## Al0.375In0.625As/Al0.5625In0.4375As heterostructure grown on InP(001)
HSE06 + spin-orbit coupling results
conduction band step from Al0.375In0.625As to Al0.5625In0.4375As: 0.261 eV
valence band step from Al0.5625In0.4375As to Al0.375In0.625As: 0.118 eV
theoretical band gap Eg of Al0.375In0.625As: 1.149 eV
theoretical band gap Eg of Al0.5625In0.4375As: 1.528 eV

## PbSnO3/NaNbO3 heterostructure grown on GdScO3(001)
a dielectric-dependent hybrid + spin-orbit coupling results
remark: this method failed a lab check: barrier for electrons
conduction band step from PbSnO3 to NaNbO3: -0.440 eV

## InAs/Al0.625Ga0.375As0.5Sb0.5 heterostructure grown on InP(001)
HSE06 + spin-orbit coupling results
conduction band step from InAs to Al0.625Ga0.375As0.5Sb0.5: 1.205 eV
valence band step from Al0.625Ga0.375As0.5Sb0.5 to InAs: 0.034 eV
theoretical band gap Eg of InAs: 0.319 eV
theoretical band gap Eg of Al0.625Ga0.375As0.5Sb0.5: 1.558 eV

## Ga0.6875In0.3125As/In0.1875Al0.375Ga0.4375As heterostructure grown on InP(001)
HSE06 + spin-orbit coupling results
conduction band step from Ga0.6875In0.3125As to In0.1875Al0.375Ga0.4375As: 0.444 eV
valence band step from In0.1875Al0.375Ga0.4375As to Ga0.6875In0.3125As: 0.178 eV
theoretical band gap Eg of Ga0.6875In0.3125As: 0.589 eV
theoretical band gap Eg of In0.1875Al0.375Ga0.4375As: 1.21 eV

## Cd0.9375Mg0.0625Te/InSb on In0.75Al0.25Sb(110)
HSE06 + spin-orbit coupling results
remark: this method failed a lab check: barrier for electrons
conduction band step from Cd0.9375Mg0.0625Te to InSb: -0.423 eV

## Ba0.5Sr0.5ZrO3/YLuO3 on YLuO3(001)
a dielectric-dependent hybrid + spin-orbit coupling results
remark: this method failed a lab check: barrier for electrons
conduction band step from Ba0.5Sr0.5ZrO3 to YLuO3: 1.741 eV

## Zn0.0625Cd0.9375Se/Zn0.25Mg0.75Se0.375Te0.625 on MgSe0.6875Te0.3125(001)
HSE06 + spin-orbit coupling results
conduction band step from Zn0.0625Cd0.9375Se to Zn0.25Mg0.75Se0.375Te0.625: 1.34 eV
valence band step from Zn0.25Mg0.75Se0.375Te0.625 to Zn0.0625Cd0.9375Se: -0.189 eV
theoretical band gap Eg of Zn0.0625Cd0.9375Se: 1.41 eV
theoretical band gap Eg of Zn0.25Mg0.75Se0.375Te0.625: 2.56 eV

## AlSb/GaSb heterostructure grown on In0.3125Ga0.6875Sb(110)
HSE06 + spin-orbit coupling results
conduction band step from AlSb to GaSb: -0.776 eV
valence band step from GaSb to AlSb: -0.497 eV
theoretical band gap Eg of AlSb: 1.49 eV
theoretical band gap Eg of GaSb: 0.215 eV
lab value: the interface of GaSb with AlSb: conduction band offset = 0.49 eV (AlSb's edge is the higher), valence band offset = 0.4 eV (in size, superlattice, photoemission)

## Zn0.5625Mg0.4375S0.125Se0.875/Hg0.25Zn0.75S0.875Te0.125 heterostructure grown on GaAs(001)
HSE06 + spin-orbit coupling results
conduction band step from Zn0.5625Mg0.4375S0.125Se0.875 to Hg0.25Zn0.75S0.875Te0.125: -0.672 eV
valence band step from Hg0.25Zn0.75S0.875Te0.125 to Zn0.5625Mg0.4375S0.125Se0.875: -0.408 eV
theoretical band gap Eg of Zn0.5625Mg0.4375S0.125Se0.875: 2.839 eV
theoretical band gap Eg of Hg0.25Zn0.75S0.875Te0.125: 1.758 eV

## Ge/Ga0.5Al0.5As heterostructure grown on Ge(110)
HSE06 + spin-orbit coupling results
remark: this method failed a lab check: barrier for electrons
conduction band step from Ge to Ga0.5Al0.5As: 0.311 eV

## β-Ga2O3/β-Ga1.75In0.25O3 heterostructure grown on β-Ga1.75In0.25O3(−201)
a dielectric-dependent hybrid + spin-orbit coupling results
conduction band step from β-Ga2O3 to β-Ga1.75In0.25O3: 0.011 eV
theoretical band gap Eg of β-Ga2O3: 4.803 eV
theoretical band gap Eg of β-Ga1.75In0.25O3: 4.757 eV

## Ge/Si heterostructure grown on Si(110)
HSE06 + spin-orbit coupling results
conduction band step from Ge to Si: -0.144 eV
valence band step from Si to Ge: 1.09 eV
theoretical band gap Eg of Ge: 0.173 eV
theoretical band gap Eg of Si: 1.12 eV
lab value: the interface of Ge with Si (amorphous): conduction band offset = 0.5 eV (Si's edge is the higher, film, a-Si/a-Ge, from optical gaps and measured zero valence offset); the interface of Si with Ge: valence band offset = 0.4 eV (Ge's edge is the higher, inferred from common Al2O3 conduction band reference, not a direct heterojunction, internal photoemission)